DFT (r2SCAN) run on Cd₇Al (Fm3̄m, #225) finished: volume of the conventional unit cell (Z = 4) = 678.9 Å³
DFT-LDA run on NbRuIrCu (Pmmm, #47) finished: unit cell volume = 54.92 Å³, number of formula units Z = 1
DFT-LDA run on CO2 (P63/mmc) finished: volume of the conventional unit cell = 125.4 Å³, number of atoms in the cell = 12
HSEsol run on Sr8Ca15MnSb16 (Cm) finished: unit-cell volume = 2797 Å³, number of atoms in the cell = 80
SevenNet-l3i5 (machine-learned potential) run on RuVO4 (P-421m) (remark: doubtful: it relaxed to a cell whose proportions differ from the given one's by over 8%) finished: conventional cell volume = 127.6 Å³, number of formula units Z = 2
optB86b-vdW run on Bi₂Sn₃Se₆ (Pnma, #62) finished: volume of the conventional unit cell = 1247 Å³, number of formula units Z = 4
r2SCAN+U run on Pb₂MnF₆ (I4/mmm, #139) finished: unit cell volume = 258.8 Å³, number of atoms in the cell = 18, volume per atom = 14.38 Å³
hybrid DFT (HSE06) run on Na₃YO₃ (Pm3̄m, #221) finished: volume of the conventional unit cell = 100.1 Å³, number of atoms in the cell = 7
r2SCAN+rVV10 run on Pt₃TeSOSe₃ (Cm, #8) finished: cell volume V = 363.3 Å³, number of formula units Z = 2
r2SCAN+D4 run on AuPS₂ (Cm, #8) finished: cell volume V = 174.2 Å³, number of formula units Z = 2, volume per atom = 21.77 Å³
DFT (PBEsol) run on RbSnBr₃ (R3̄c, #167) finished: unit-cell volume (hexagonal axes) = 1102 Å³, number of formula units Z = 6
DFT (r2SCAN) run on InAlSe₂ (I4/mcm, #140) finished: unit cell volume (16 atoms) = 417.0 Å³
DFT (PBE) run on ScAlIn₂O₆ (R3, #146) finished: unit-cell volume (hexagonal axes, Z = 3) = 348.4 Å³
r2SCAN+U+rVV10 run on Mg₂MnSnO₆ (Ibca, #73) finished: conventional cell volume (80 atoms) = 845.6 Å³
DFT (PBEsol) run on LiGeBiSe3 (Pm) finished: unit-cell volume (Z = 2) = 279.0 Å³
DFT (r2SCAN) run on Hg₂(HF₂)F₃ (Cmcm, #63) finished: cell volume V (Z = 4) = 573.4 Å³
SevenNet-l3i5 (machine-learned potential) run on Nb₂WMoCo₈ (P3m1, #156) finished: volume of the unit cell (12 atoms) = 149.6 Å³, volume per atom = 12.47 Å³
hybrid DFT (HSE06) run on YCoBN (P4/nmm, #129) finished: volume of the conventional unit cell (8 atoms) = 88.42 Å³
DFT (r2SCAN) run on LaAl2 (P6/mmm) finished: volume of the conventional unit cell (3 atoms) = 77.19 Å³
r2SCAN+rVV10 run on AgCu₂AsSe₄ (I4̄2m, #121) finished: cell volume V = 358.4 Å³, number of formula units Z = 2
HSE06+D3 run on LiMgBN₂ (I4̄m2, #119) finished: unit cell volume (10 atoms) = 123.2 Å³
DFT (PBE) run on LuNbN₂ (P6₃/mmc, #194) finished: volume of the unit cell = 94.24 Å³, number of atoms in the cell = 8
MACE-MPA-0 (machine-learned potential) run on MgSnO₂ (P3m1, #156) (remark: doubtful: it relaxed to a cell whose proportions differ from the given one's by over 8%) finished: unit cell volume (16 atoms) = 279.5 Å³, volume per atom = 17.47 Å³
r2SCAN-L run on VSiC2 (R3m) finished: conventional cell volume (hexagonal axes) = 131.5 Å³, number of atoms in the cell = 12
DFT (PBEsol) run on CsRb₂AgF₄ (Imm2, #44) finished: cell volume (16 atoms) = 344.4 Å³
DFT (r2SCAN) run on Mn₂IrCoGe₂ (P6̄m2, #187) (remark: doubtful) finished: cell volume (6 atoms) = 83.41 Å³
DFT (PBEsol) run on VMoSi4 (C2/m) finished: volume of the unit cell (12 atoms) = 155.0 Å³, volume per atom = 12.92 Å³
DFT (r2SCAN) run on NaLi₃Sr₂S₄ (Cm, #8) finished: volume of the conventional unit cell = 432.5 Å³, number of formula units Z = 2
rev-vdW-DF2 run on K₂Mg₂BiSb (P4mm, #99) finished: cell volume V = 194.5 Å³, number of atoms in the cell = 6, volume per atom = 32.41 Å³
DFT (PBE) run on TaVMn (Imma, #74) finished: unit cell volume = 169.9 Å³, number of formula units Z = 4
DFT (r2SCAN) run on CrSbSe3 (Pnma) finished: unit-cell volume = 485.2 Å³, number of formula units Z = 4
DFT (r2SCAN) run on Hf₂SiGe (P4/mmm, #123) finished: unit cell volume = 77.62 Å³, number of formula units Z = 1